Calculated properties

ZrRuI₆ [P31m] by rVV10 => cell volume V 288.1 Å³, number of formula units Z 1, volume per atom 36.02 Å³
Ge₂SbGaS₅ [P3m1] by rev-vdW-DF2 => unit cell volume 186.6 Å³, number of atoms in the cell 9
U3Si [I4/mcm] by OFR2 => conventional cell volume 297.4 Å³, number of formula units Z 4
W₆CoRh₅ [P1] by DFT-r2SCAN => unit cell volume 172.3 Å³, number of atoms in the cell 12
CdAu2Al [P4/mmm] by DFT-r2SCAN => volume of the conventional unit cell (4 atoms) 70.65 Å³
Cr₂Ga₃Si [P4mm] by DFT-r2SCAN => cell volume (Z = 12) 1117 Å³
gamma-Ge₃N₄ [Fd3̄m] by OFR2 => unit cell volume (56 atoms) 559.4 Å³, volume per atom 9.990 Å³
3R-NbS₂ by PBE+D3(BJ) => unit cell volume (hexagonal axes) 166.3 Å³, number of formula units Z 3
InBN₂ [P4̄m2] by PET-OMAD-S (machine-learned potential) => unit cell volume (Z = 1) 39.71 Å³
NiAlGe [F4̄3m] by DFT (LDA) => unit cell volume 169.5 Å³, number of formula units Z 4
Pt₂Ni₂GeSi [P4mm] by r2SCAN-L => volume of the conventional unit cell 80.26 Å³, number of formula units Z 1
Cu3SbS4 [Fmm2] by DFT-r2SCAN => volume of the conventional unit cell (32 atoms) 619.5 Å³